Calculated properties

SrLaO2I (Cmcm) | r2SCAN+rVV10 | electron mass (along c): 0.90 m_e | electron mass (along a): 0.93 m_e | electron mass (along b): 9.2 m_e
Ga11SiO18 (Cm) | r²SCAN | bulk modulus: 172 GPa